DFT results

Within r2SCAN, B2 ScCd (space group Pm$\bar{3}$m, No. 221) is found to have a phonon free energy F$_{ph}$(50 K) of 23 meV/atom, a phonon free energy F$_{ph}$(100 K) of 17 meV/atom, a phonon free energy F$_{ph}$(200 K) of -7 meV/atom, a phonon free energy F$_{ph}$(298 K) of -44 meV/atom, a phonon free energy F$_{ph}$(600 K) of -199 meV/atom and a phonon free energy F$_{ph}$(1000 K) of -464 meV/atom.
NiGa2TeO6 (space group C2/c) was studied in r2SCAN+U, where its phonon free energy F$_{ph}$(50 K) equals 67 meV/atom, its phonon free energy F$_{ph}$(100 K) equals 65 meV/atom, its phonon free energy F$_{ph}$(200 K) equals 56 meV/atom, its phonon free energy F$_{ph}$(298 K) equals 40 meV/atom, its phonon free energy F$_{ph}$(600 K) equals -47 meV/atom and its phonon free energy F$_{ph}$(1000 K) equals -217 meV/atom.
Within r2SCAN, monoclinic rubidium hexatitanate (space group C2/m, No. 12) is found to have a phonon free energy F$_{ph}$(50 K) of 68 meV/atom, a phonon free energy F$_{ph}$(100 K) of 66 meV/atom, a phonon free energy F$_{ph}$(200 K) of 58 meV/atom, a phonon free energy F$_{ph}$(298 K) of 42 meV/atom, a phonon free energy F$_{ph}$(600 K) of -43 meV/atom and a phonon free energy F$_{ph}$(1000 K) of -210 meV/atom.
tetragonal Cs1 P3 Zn4 (space group P4/mmm, No. 123) was studied in r2SCAN, where its phonon free energy F$_{ph}$(50 K) equals 29 meV/atom, its phonon free energy F$_{ph}$(100 K) equals 24 meV/atom, its phonon free energy F$_{ph}$(200 K) equals 2 meV/atom, its phonon free energy F$_{ph}$(298 K) equals -31 meV/atom, its phonon free energy F$_{ph}$(600 K) equals -176 meV/atom and its phonon free energy F$_{ph}$(1000 K) equals -426 meV/atom.
rhombohedral Al1 Cd1 Sb1 Te1 (space group R3m, No. 160) was studied in r2SCAN+rVV10, where its phonon free energy F$_{ph}$(50 K) equals 26 meV/atom, its phonon free energy F$_{ph}$(100 K) equals 20 meV/atom, its phonon free energy F$_{ph}$(200 K) equals -5 meV/atom, its phonon free energy F$_{ph}$(298 K) equals -41 meV/atom, its phonon free energy F$_{ph}$(600 K) equals -195 meV/atom and its phonon free energy F$_{ph}$(1000 K) equals -459 meV/atom.
AgRuTeO6 (space group P-31c) was studied in r2SCAN, where its phonon free energy F$_{ph}$(50 K) equals 67 meV/atom, its phonon free energy F$_{ph}$(100 K) equals 65 meV/atom, its phonon free energy F$_{ph}$(200 K) equals 54 meV/atom, its phonon free energy F$_{ph}$(298 K) equals 37 meV/atom, its phonon free energy F$_{ph}$(600 K) equals -53 meV/atom and its phonon free energy F$_{ph}$(1000 K) equals -227 meV/atom.
Within r2SCAN, tetragonal Bi2 Br1 Nd1 O4 (space group P4/mmm, No. 123) is found to have a phonon free energy F$_{ph}$(50 K) of 45 meV/atom, a phonon free energy F$_{ph}$(100 K) of 41 meV/atom, a phonon free energy F$_{ph}$(200 K) of 25 meV/atom, a phonon free energy F$_{ph}$(298 K) of -1 meV/atom, a phonon free energy F$_{ph}$(600 K) of -120 meV/atom and a phonon free energy F$_{ph}$(1000 K) of -335 meV/atom.
Within r2SCAN, rhombohedral Mg1 Mn1 N2 (space group R$\bar{3}$m, No. 166) is found to have a phonon free energy F$_{ph}$(50 K) of 79 meV/atom, a phonon free energy F$_{ph}$(100 K) of 79 meV/atom, a phonon free energy F$_{ph}$(200 K) of 75 meV/atom, a phonon free energy F$_{ph}$(298 K) of 64 meV/atom, a phonon free energy F$_{ph}$(600 K) of -1 meV/atom and a phonon free energy F$_{ph}$(1000 K) of -141 meV/atom.
cubic O7 Pt2 Tl2 (space group Fd$\bar{3}$m, No. 227) was studied in r2SCAN, where its phonon free energy F$_{ph}$(50 K) equals 67 meV/atom, its phonon free energy F$_{ph}$(100 K) equals 65 meV/atom, its phonon free energy F$_{ph}$(200 K) equals 55 meV/atom, its phonon free energy F$_{ph}$(298 K) equals 37 meV/atom, its phonon free energy F$_{ph}$(600 K) equals -52 meV/atom and its phonon free energy F$_{ph}$(1000 K) equals -225 meV/atom.
Within r2SCAN, monoclinic Ba1 Ga2 O6 Si1 (space group C2/c, No. 15) is found to have a phonon free energy F$_{ph}$(50 K) of 74 meV/atom, a phonon free energy F$_{ph}$(100 K) of 72 meV/atom, a phonon free energy F$_{ph}$(200 K) of 61 meV/atom, a phonon free energy F$_{ph}$(298 K) of 44 meV/atom, a phonon free energy F$_{ph}$(600 K) of -46 meV/atom and a phonon free energy F$_{ph}$(1000 K) of -217 meV/atom.
CdZnS2 (space group I-42d) was studied in r2SCAN, where its phonon free energy F$_{ph}$(50 K) equals 35 meV/atom, its phonon free energy F$_{ph}$(100 K) equals 31 meV/atom, its phonon free energy F$_{ph}$(200 K) equals 12 meV/atom, its phonon free energy F$_{ph}$(298 K) equals -17 meV/atom, its phonon free energy F$_{ph}$(600 K) equals -148 meV/atom and its phonon free energy F$_{ph}$(1000 K) equals -381 meV/atom.
rhombohedral B2 O6 Sc1 Y1 (space group R$\bar{3}$, No. 148) was studied in r2SCAN, where its phonon free energy F$_{ph}$(50 K) equals 97 meV/atom, its phonon free energy F$_{ph}$(100 K) equals 96 meV/atom, its phonon free energy F$_{ph}$(200 K) equals 89 meV/atom, its phonon free energy F$_{ph}$(298 K) equals 76 meV/atom, its phonon free energy F$_{ph}$(600 K) equals 7 meV/atom and its phonon free energy F$_{ph}$(1000 K) equals -136 meV/atom.